compound  space group  system  functional  lattice thermal conductivity along c at 300 K by the Boltzmann equation in PBEsol [W/(m K)]  experimental value
scheelite-type SrMoO4  I41/a  temperature: 300, grain: 20  GGA-PBEsol  2.82  thermal conductivity 4.2 W/(m K) (tetragonal, single crystal, along c, 300 K)